CsAuSe$_3$ in C2/c, #15 | HSE06 + SOC | undoped Seebeck coefficient with scattering by density of states (900 K) -790 μV/K